DFT (r2SCAN) gives Fr2ZrW3O12 (space group C2) a formation energy of -2.62 eV/atom.
DFT-PBEsol predicts that KRhCl6 (space group R-3) has a formation energy of -0.82 eV/atom.